DFT results

| Compound | Symmetry | Case | Method | Remark | Transition level above valence band (+1/0) [eV] |
|---|---|---|---|---|---|
| LuNbO$_{4}$ | P2/c | fluorine incorporated on the oxygen sublattice (FO), Wyckoff site 4g, x = 0.25, y = 0.07, z = 0.59 | r2SCAN with HSE06 band edges | further charges may be stable | 3.95 |